Calculated properties

Within r2SCAN+U shifted to the HSE06 gap, CaVAs2O7 [P2_1/c, monoclinic] is found to have an onset of direct absorption at 1 per μm of 3.79 eV, a calculated onset above band gap of 0.05 eV, an onset of direct absorption at 10 per μm of 4.90 eV, a direct absorption at 589 nm of 0.00 per μm and an efficiency of an ideal solar cell 0.5 μm thick by direct absorption of 0.2 %.
BaAcPuO6 [P-31c, trigonal] was studied in r2SCAN shifted to the HSE06 gap, where its onset of direct absorption at 1 per μm equals 3.26 eV, its calculated onset above band gap equals 0.08 eV, its onset of direct absorption at 10 per μm equals 3.61 eV, its direct absorption at 589 nm equals 0.00 per μm and its efficiency of an ideal solar cell 0.5 μm thick by direct absorption equals 2.5 %.